At the r2SCAN+rVV10 with HSE06 band edges level, a F_Se center in GaSe [C2/m, monoclinic] (4i site, fractional coordinates 0.34, 0, 0.94, growth regime where this defect forms most readily) (remark: further charges may be stable) shows a formation energy with Fermi level in mid gap of 1.67 eV.
At the r2SCAN with HSE06 band edges level, a Cl_O center in UO₂Cl₂ [Pnma, orthorhombic] (4c site at fractional coordinates (0.3, 0.25, 0.94), chemical potentials from the compound's predicted decomposition products) shows a formation energy with Fermi level in mid gap of 0.53 eV.
According to r2SCAN with HSE06 band edges, F on O's site in AgMnO4 [P21/c] (site 4e at 0.23 0.56 0.48, in equilibrium with the phases into which the crystal would decompose) has a formation energy with Fermi level in mid gap of 0.63 eV.
At the r2SCAN+rVV10 with HSE06 band edges level, a S_Ge center in SnGeS₃ [P2₁/c, monoclinic] (growth conditions giving the lowest defect formation energy) shows a formation energy with Fermi level in mid gap of 2.41 eV.
According to r2SCAN+rVV10 with HSE06 band edges, a F_Te center in SnTe [Pnma, orthorhombic] (growth conditions giving the lowest defect formation energy) has a formation energy with Fermi level in mid gap of 1.02 eV.
At the r2SCAN+rVV10 with HSE06 band edges level, a Cd_Mg center in ordered Mg₀.₅Cd₀.₅Te [P3m1, trigonal] (growth conditions giving the lowest defect formation energy) shows a formation energy with Fermi level in mid gap of 0.01 eV.
According to r2SCAN+rVV10 with HSE06 band edges, a Mg_Er center in elpasolite ErNaCs₂Cl₆ (growth conditions giving the lowest defect formation energy) (remark: further charges may be stable) has a formation energy with Fermi level in mid gap of -0.58 eV.
At the r2SCAN with HSE06 band edges level, a Kᵢ center in HfK₂H₆ [P6̄2m, hexagonal] (at the chemical potentials of the host's decomposition phases) shows a formation energy with Fermi level in mid gap of 2.34 eV.
At the r2SCAN with HSE06 band edges level, interstitial Au in AuGaS2 [Cc] (in the growth that favours it most) shows a formation energy with Fermi level in mid gap of 1.71 eV.
At the r2SCAN with HSE06 band edges level, a Cl_O center in CaSe₂O₅ [Pbca, orthorhombic] (8c site at fractional coordinates (0.1, 0.52, 0.18), growth optimized for forming this defect) shows a formation energy with Fermi level in mid gap of 2.12 eV.
According to r2SCAN with HSE06 band edges, a C_O center in BeKPO₄ [Pna2₁, orthorhombic] (4a site at x = 0.01, y = 0.59, z = 0.01, growth conditions giving the lowest defect formation energy) has a formation energy with Fermi level in mid gap of 4.22 eV.
According to r2SCAN with HSE06 band edges, a F_O center in CuLiCO₃ [P2₁/c, monoclinic] (4e (0.15, 0.24, 0.45), under optimal growth conditions for forming this defect) has a formation energy with Fermi level in mid gap of 1.88 eV.
According to r2SCAN with HSE06 band edges, interstitial H in AgBi3O2(PO4)2 [P1] (in equilibrium with the phases into which the crystal would decompose) has a formation energy with Fermi level in mid gap of 1.05 eV.
According to r2SCAN with HSE06 band edges, O vacancy in Lu2Ge2O7 [P-1] (site 2i at 0.04 0.9 0.64, in the growth that favours it most) (remark: further charges may be stable) has a formation energy with Fermi level in mid gap of 0.62 eV.
At the r2SCAN with HSE06 band edges level, a Srᵢ center in Hf₃Sr₂O₈ [C2/m, monoclinic] (growth conditions giving the lowest defect formation energy) (remark: further charges may be stable) shows a formation energy with Fermi level in mid gap of 0.00 eV.
According to r2SCAN with HSE06 band edges, a Fe_Ga center in zinc-blende GaN (growth conditions giving the lowest defect formation energy) has a formation energy with Fermi level in mid gap of 1.45 eV.
At the r2SCAN with HSE06 band edges level, a Se_Sb center in half-Heusler CoHfSb (growth conditions giving the lowest defect formation energy) (remark: further charges may be stable) shows a formation energy with Fermi level in mid gap of 1.09 eV.
According to r2SCAN with HSE06 band edges, a Ga_Si center in diamond cubic Si (growth conditions giving the lowest defect formation energy) has a formation energy with Fermi level in mid gap of 0.57 eV.
According to r2SCAN+rVV10 with HSE06 band edges, a Sn_In center in In₂Sr₃P₄ [Pnnm, orthorhombic] (growth conditions giving the lowest defect formation energy) (remark: further charges may be stable) has a formation energy with Fermi level in mid gap of 0.26 eV.
At the r2SCAN with HSE06 band edges level, a Nᵢ center in Ge₂ON₂ [Cmc2₁, orthorhombic] (at the chemical potentials of the host's decomposition phases) (remark: further charges may be stable) shows a formation energy with Fermi level in mid gap of 3.58 eV.
According to r2SCAN+rVV10 with HSE06 band edges, a La_Hg center in ordered Mg₀.₅Hg₀.₅SnAs₂ [I4̄, tetragonal] (growth conditions giving the lowest defect formation energy) (remark: further charges may be stable) has a formation energy with Fermi level in mid gap of 1.45 eV.
At the r2SCAN with HSE06 band edges level, an Oᵢ center in AgInS₂O₈ [C2/m, monoclinic] (growth conditions giving the lowest defect formation energy) (remark: further charges may be stable) shows a formation energy with Fermi level in mid gap of 2.91 eV.
At the r2SCAN+rVV10 with HSE06 band edges level, a V_P center in Ba₂P₂S₆ [P2₁/c, monoclinic] (growth conditions giving the lowest defect formation energy) shows a formation energy with Fermi level in mid gap of 1.80 eV.
According to r2SCAN with HSE06 band edges, a Sr_Ag center in AgKO [I4/mmm, tetragonal] (growth conditions giving the lowest defect formation energy) (remark: further charges may be stable) has a formation energy with Fermi level in mid gap of 2.19 eV.
According to r2SCAN with HSE06 band edges, a V_O center in orthorhombic BiB₃O₆ (4a site at x = 0.21, y = 0.31, z = 0.54, growth conditions giving the lowest defect formation energy) has a formation energy with Fermi level in mid gap of 0.82 eV.
According to r2SCAN with HSE06 band edges, a V_Rb center in DyRbO₂ [R3̄m, rhombohedral] (growth conditions giving the lowest defect formation energy) (remark: further charges may be stable) has a formation energy with Fermi level in mid gap of -0.26 eV.
At the r2SCAN+rVV10 with HSE06 band edges level, a Se_Te center in cubic CdTe (growth conditions giving the lowest defect formation energy) shows a formation energy with Fermi level in mid gap of 0.09 eV.
According to r2SCAN+rVV10 with HSE06 band edges, a V_Sr center in Al₂Sr₃As₄ [C2/c, monoclinic] (8f site at (0.12, 0.37, 0.54), most favorable growth conditions for the defect) (remark: further charges may be stable) has a formation energy with Fermi level in mid gap of 0.72 eV.
According to r2SCAN+rVV10 with HSE06 band edges, a F_Se center in Sn₂TeSe₆ [C2/m, monoclinic] (4i site, fractional coordinates 0.17, 0, 0.09, growth regime where this defect forms most readily) (remark: further charges may be stable) has a formation energy with Fermi level in mid gap of 0.57 eV.
At the r2SCAN with HSE06 band edges level, a Hᵢ center in maricite-type VMgAgO₄ (at the chemical potentials of the host's decomposition phases) shows a formation energy with Fermi level in mid gap of 1.44 eV.
According to r2SCAN+rVV10 with HSE06 band edges, interstitial Sb in In2AlSb3 [I-4m2] (in the growth that favours it most) has a formation energy with Fermi level in mid gap of 2.66 eV.
At the r2SCAN+rVV10 with HSE06 band edges level, an As_Se center in Bi₂Se₃ [C2/m, monoclinic] (4i site, fractional coordinates 0.17, 0, 0.14, growth regime where this defect forms most readily) shows a formation energy with Fermi level in mid gap of 0.87 eV.